Calculated properties

nickel nitride (Ni3N) [P6_322], (11-21) face, outermost layer a half layer of N, subsurface 3 Ni by r2SCAN -> shift of the outer N atoms toward the vacuum, relative to the slab midplane -0.21 Å
SrCu4As2(0001) slab [R-3m], outermost layer a half layer of Sr, subsurface As by r2SCAN -> shift of the outer Sr atoms toward the vacuum, relative to the slab midplane -0.25 Å
TiCoSi [Pnma], (101) surface, ending in Si over Ti by r2SCAN -> shift of the outer Si atoms toward the vacuum, relative to the slab midplane -0.02 Å
rubidium auride (RbAu) [Pm-3m], (100) face, outermost layer a half layer of Au, subsurface Rb by r2SCAN -> shift of the outer Au atoms toward the vacuum, relative to the slab midplane -0.43 Å
lanthanum monosilicide (LaSi) [Cmcm], (010) face, outermost layer La, subsurface 2 Si by r2SCAN -> shift of the outer La atoms toward the vacuum, relative to the slab midplane -0.31 Å
BiScS3 [P21/m], (10-2) surface, ending in S (out of ScS) over BiS, Sc (out of ScS) and S by r2SCAN+rVV10 -> shift of the outer S atoms toward the vacuum, relative to the slab midplane 0.25 Å
YPS [Pnma], (001) surface, ending in S over S and Y by r2SCAN -> shift of the outer S atoms toward the vacuum, relative to the slab midplane 0.06 Å